DFT results

Ba3GeO (Pm-3m, cubic) by r²SCAN -> unit cell volume (5 atoms) 155.2 Å³
WZ GaAs by HSE03 -> volume of the unit cell (4 atoms) 92.15 Å³
Ba2AgBi (Amm2, orthorhombic) by r²SCAN+rVV10 -> unit cell volume 307.9 Å³, number of formula units Z 2, volume per atom 38.49 Å³
MgFeIr2 (Fm-3m, cubic) by r²SCAN -> cell volume (16 atoms) 223.0 Å³
CuAu2AgIn2 (R3m) by GGA-PBEsol -> volume of the unit cell (hexagonal axes) 370.1 Å³, number of formula units Z 3, volume per atom 20.56 Å³
Y2RuAl (P4/mmm) by vdW-DF-cx -> unit cell volume 84.74 Å³, number of formula units Z 1, volume per atom 21.19 Å³
Na3Mg2BiO6 (C2/m, monoclinic) by GGA-PBEsol -> cell volume V 278.3 Å³, number of atoms in the cell 24
ordered Ba0.5Ca0.5S (P6_3/mmc, hexagonal) by SCAN+rVV10 -> volume of the unit cell 217.8 Å³, number of atoms in the cell 8, volume per atom 27.22 Å³
Ca2PtAuP2 (Amm2, orthorhombic) by GGA-PBEsol -> conventional cell volume 239.4 Å³, number of atoms in the cell 12
ordered Mg0.5Cd0.5S (P4/mmm, tetragonal) by optB88-vdW -> cell volume V 79.32 Å³, number of atoms in the cell 4
La5P4S (Immm, orthorhombic) by HSE -> unit cell volume (20 atoms) 542.2 Å³
K3ScH6 (C2/m, monoclinic) by r²SCAN -> conventional cell volume 360.4 Å³, number of formula units Z 2
Cs2SiH6 (P-3m1, trigonal) by r²SCAN -> unit-cell volume 144.7 Å³, number of atoms in the cell 9
HfPdCu4 (F-43m, cubic) by SCAN -> volume of the unit cell 314.7 Å³, number of atoms in the cell 24
Ta3GaN (Cmcm, orthorhombic) by r²SCAN-L -> unit cell volume (20 atoms) 287.7 Å³
ordered IrBiSe0.5S0.5 (P2_1, monoclinic) by DFT-LDA -> unit cell volume (12 atoms) 237.7 Å³
Sc3BSn (Pm-3m, cubic) by MACE-MPA-0 (machine-learned potential) -> unit-cell volume (5 atoms) 99.80 Å³
CuCdAlS3 (Cm, monoclinic) by GGA-PBEsol -> unit cell volume (12 atoms) 240.5 Å³
rhombohedral SrUO4 by GGA-PBEsol -> unit-cell volume (hexagonal axes, Z = 3) 242.2 Å³
CrN (P-6m2, hexagonal) by DFT-LDA -> unit cell volume (Z = 1) 15.38 Å³
HfSnS2Se2 (P2/m, monoclinic) by PBE+D3(BJ) -> cell volume V 141.5 Å³, number of atoms in the cell 6, volume per atom 23.59 Å³
In3Al2P4N (Imm2, orthorhombic) by PET-OMAD-S (machine-learned potential) -> unit cell volume 416.1 Å³, number of atoms in the cell 20
GaAl2PN2 (P3m1, trigonal) by PET-OMAD-S (machine-learned potential) -> unit-cell volume 81.59 Å³, number of formula units Z 1
WI2Cl2 (Cmmm, orthorhombic) by r²SCAN -> unit-cell volume 315.4 Å³, number of formula units Z 2